Formula  Symmetry  Functional  Result
Y$_4$N$_2$BrCl$_5$  Cm, no. 8  PBEsol  unit cell volume 543.7 Å³; number of formula units Z 2
Ag$_2$HgSiTe$_4$  I-42m, no. 121  HSE12  unit cell volume (16 atoms) 504.7 Å³
SrCaPt$_6$Al$_4$  P6/mmm, no. 191  HISS  unit cell volume (12 atoms) 213.4 Å³
HfSbTe  P4/nmm  r2SCAN+D4  unit cell volume (6 atoms) 149.2 Å³; volume per atom 24.87 Å³
Pb$_2$CoGe$_2$O$_7$  P-42$_1$m, no. 113  PBE+U  unit cell volume 380.9 Å³; number of formula units Z 2
NiAl  P6$_3$/mmc, no. 194  PBEsol  unit cell volume (4 atoms) 48.71 Å³
K6MgSi8  P212121  r2SCAN  unit cell volume 1946 Å³; number of formula units Z 4
GeSi$_8$C  Cm, no. 8  GAM  unit cell volume 360.3 Å³; number of atoms in the cell 20
InGa$_3$P$_2$Bi$_2$  Amm2, no. 38  PBEsol  unit cell volume (16 atoms) 429.2 Å³; volume per atom 26.83 Å³
Rb$_2$Sr$_2$Ir$_2$O$_9$  P3, no. 143  r2SCAN  unit cell volume (15 atoms) 242.4 Å³
Bi  Im-3m, no. 229  LDA  unit cell volume (2 atoms) 59.81 Å³
sursassite (Mn$_2$Al$_3$Si$_3$O$_{11}$(OH)$_3$)  -  r2SCAN+U, at 300 K with vibrations  unit cell volume (Z = 2) 461.0 Å³